Computed values

According to r2SCAN, orthorhombic Hg₂MgTe₅Zn₂ [C222₁] has a unit cell volume of 1291 Å³ and a number of formula units Z of 4.
According to PBE, orthorhombic Ga₄Th₃ [Immm] has a cell volume of 343.4 Å³, a number of atoms in the cell of 14 and a volume per atom of 24.53 Å³.
At the LDA level, trigonal AlIn₂N₃ [P3̄m1] shows a unit cell volume of 64.98 Å³ and a number of atoms in the cell of 6.
At the r2SCAN level, Zr2CrWTa4C8 [P-1] shows a unit cell volume of 180.3 Å³ and a number of formula units Z of 1.
According to r2SCAN, monoclinic Cd₃O₆Te has a unit-cell volume of 251.0 Å³, a number of formula units Z of 2 and a volume per atom of 12.55 Å³.
At the SevenNet-0 (machine-learned potential) level, tetragonal Cd₃Ni₂Pd [P4/mmm] shows a cell volume V (6 atoms) of 95.75 Å³.
At the r2SCAN level, orthorhombic Cl₂HNa [Pnnm] shows a unit cell volume (Z = 2) of 164.3 Å³.
At the SCAN+rVV10 level, monoclinic MoS₈WZn₂ [P2] shows a unit-cell volume of 243.9 Å³ and a number of formula units Z of 1.
According to HSE06, Ta6CN2 [P312] has a volume of the unit cell of 120.0 Å³ and a number of formula units Z of 1.
According to PET-OMat-S (machine-learned potential), tetragonal CaMnO₆SeSr [I4̄] (remark: not the ground state) has a unit cell volume of 242.1 Å³ and a number of atoms in the cell of 20.
According to HSE06, orthorhombic NbTa₅ [Cmmm] has a unit cell volume of 216.8 Å³ and a number of formula units Z of 2.
At the r2SCAN level, hexagonal CdOSSr [P6₃mc] shows a volume of the conventional unit cell of 172.7 Å³, a number of atoms in the cell of 8 and a volume per atom of 21.59 Å³.